K2BiIO6 (Fm-3m) | r2SCAN | energy of formation: -1.17 eV per atom
PbSe2 (I4/mcm), (100) surface, 12.8 Å film | HISS+SOC | calculated smallest direct gap: 0.945 eV